Computed values

We ran r2SCAN+rVV10 on (Al2O3)0.52(B2O3)0.35(P2O5)0.13 glass (remark: a learned potential made the glass) and found that its harmonic cV at 500 K is 1.06 J/(g K) and its harmonic cV at 600 K is 1.13 J/(g K).
We ran r2SCAN+U on Mn7SiO16 (Immm, no. 71) and found that its mean atomic volume is 9.1 A^3/atom.